Crystal; Symmetry; Functional; Absolute value of eQV_zz/h at the zinc nucleus [MHz]; Maximum zinc nuclear quadrupole resonance (NQR) frequency [MHz]; EFG tensor eigenvalue V_zz for Ga [×10²¹ V/m²]; Ga quadrupolar asymmetry parameter η_Q; Absolute value of eQV_zz/h at the gallium nucleus [MHz]; Maximum gallium nuclear quadrupole resonance (NQR) frequency [MHz]
BaZnGaAl2; I4mm; r2SCAN meta-GGA; 1.04; 0.311; -0.69; 0.00; 2.86; 1.43